{"compound": "PbBi₂Nb₂O₉", "space_group": "I4/mmm", "method": "r²SCAN", "cell volume V [Å³]": 378.6, "number of atoms in the cell": 28}
{"compound": "InAlPBi", "space_group": "R3m", "method": "GGA-PBEsol", "cell volume V (hexagonal axes) [Å³]": 337.1, "number of formula units Z": 3}
{"compound": "zinc-blende CdS", "space_group": "F-43m", "method": "r²SCAN", "cell volume V [Å³]": 203.1, "number of atoms in the cell": 8}
{"compound": "Ca₂MgC₆", "space_group": "Cmce", "method": "r²SCAN", "cell volume V (Z = 4) [Å³]": 530.6}
{"compound": "OsB", "space_group": "P6̄m2", "method": "HSE06", "cell volume V [Å³]": 20.34, "number of atoms in the cell": 2}
{"compound": "Ca₃Fe₃(AsO₄)₄", "space_group": "P2₁/c", "method": "r²SCAN+U", "cell volume V [Å³]": 711.9, "number of formula units Z": 2, "volume per atom [Å³]": 13.69}
{"compound": "YAl₃C₃", "space_group": "P6₃/mmc", "method": "GGA-PBEsol", "cell volume V (14 atoms) [Å³]": 173.5, "volume per atom [Å³]": 12.39}
{"compound": "Bi₂O₃", "space_group": "Pbcn", "method": "r²SCANh", "cell volume V [Å³]": 357.4, "number of atoms in the cell": 20}
{"compound": "RbKLiAs", "space_group": "P2₁/m", "method": "GGA-PBEsol", "cell volume V (Z = 2) [Å³]": 250.0}
{"compound": "AuScO₂", "space_group": "P6₃/mmc", "method": "r²SCAN+U+rVV10", "cell volume V (8 atoms) [Å³]": 109.1, "volume per atom [Å³]": 13.64}
{"compound": "V₅Pt", "space_group": "Cmmm", "method": "GGA-PBEsol", "cell volume V (12 atoms) [Å³]": 157.8, "volume per atom [Å³]": 13.15}
{"compound": "TlTiF₅", "space_group": "Imma", "method": "r²SCAN", "cell volume V [Å³]": 482.7, "number of atoms in the cell": 28}
{"compound": "C₈H₈N₁₈O₈", "space_group": "P1̄", "method": "rVV10", "cell volume V [Å³]": 424.1, "number of atoms in the cell": 42, "volume per atom [Å³]": 10.10}
{"compound": "Ni₃Al₄", "space_group": "C2/m", "method": "GGA-PBEsol", "cell volume V (14 atoms) [Å³]": 172.9}
{"compound": "Na2PbP4O12", "space_group": "P4/nbm", "method": "r²SCAN", "cell volume V [Å³]": 491.3, "number of formula units Z": 2}
{"compound": "Co₄RuNiAl₂", "space_group": "Cmmm", "method": "MACE-MPA-0 (machine-learned potential)", "cell volume V (Z = 2) [Å³]": 190.4}
{"compound": "ThV₂F₈", "space_group": "P422", "method": "r²SCAN+U", "cell volume V (11 atoms) [Å³]": 216.7, "volume per atom [Å³]": 19.70}
{"compound": "Ba2CuAu", "space_group": "P63/mmc", "method": "r²SCAN", "cell volume V (8 atoms) [Å³]": 306.5, "volume per atom [Å³]": 38.32}
{"compound": "ordered BaSn₀.₇₅Ge₂.₂₅", "space_group": "Cm", "method": "MACE-MPA-0 (machine-learned potential)", "cell volume V (32 atoms) [Å³]": 865.7}
{"compound": "K₂NiTe₂", "space_group": "C2/m", "method": "PET-OMat-S (machine-learned potential)", "cell volume V (10 atoms) [Å³]": 318.7}
{"compound": "MgInGa6", "space_group": "P4/mmm", "method": "r²SCAN", "cell volume V [Å³]": 151.9, "number of formula units Z": 1}
{"compound": "SnPb3S3Se", "space_group": "R3m", "method": "GGA-PBEsol", "cell volume V (hexagonal axes, 24 atoms) [Å³]": 619.5}
{"compound": "KUCl₄", "space_group": "C2/c", "method": "r²SCAN+U", "cell volume V [Å³]": 718.8, "number of formula units Z": 4, "volume per atom [Å³]": 29.95}
{"compound": "CaZn3O4", "space_group": "R-3m", "method": "GGA-PBEsol", "cell volume V (hexagonal axes) [Å³]": 252.9, "number of atoms in the cell": 24, "volume per atom [Å³]": 10.54}